DFT results

* TaCu4Au in F-43m: r²SCAN formation energy -0.02 eV per atom
* In2Al2N3P in Cm, +1.5% uniaxial strain along [001], other dimensions held: r²SCAN lowest optical-branch frequency at the BZ center (negative for an imaginary mode) 91.90 cm-1
* tetragonal Al₅PtSc in P4/mmm, tetragonal: r²SCAN ρλ product along the least favorable axis 25.8 ×10⁻¹⁶ Ω m²
* tetragonal Ba₄P₂Sb in I4̄2d, tetragonal: r2SCAN+rVV10 n(Ba 5p) per atom summed over filled states 6.0, occupied Ba 5p band centre relative to EF -12.91 eV, n(Sb 5s) per atom summed over filled states 1.8, occupied Sb 5s band centre relative to EF -7.67 eV, n(Sb 5p) per atom summed over filled states 4.8, occupied Sb 5p band centre relative to EF -0.82 eV
* Pnma Ca2Ge(001) on Pnma Ca2Si(001): r2SCAN+rVV10 with HSE06 band edges VBO (Ca₂Ge − Ca₂Si) 0.118 eV, CBO (Ca₂Ge − Ca₂Si) 0.136 eV
* trigonal Ge₂S₃Se₃Sn in P3m1, trigonal: HSE06+D3(BJ) theoretical minimum direct energy gap 1.102 eV
* 2H-vanadium diselenide: r2SCAN+rVV10 shifted to the HSE06 gap theoretical blueshift of the absorption onset from the bandgap 0.23 eV, direct absorption onset at α = 10 μm⁻¹ 1.46 eV, direct optical absorption coefficient α at λ = 589 nm 40 per μm, theoretical maximum power conversion efficiency of a 0.5 μm thick solar cell from direct absorption 18.3 %
* triclinic Mn₃O₆Pa in P1, triclinic: HSE06 largest sphere-integrated Mn moment magnitude 4.22 μB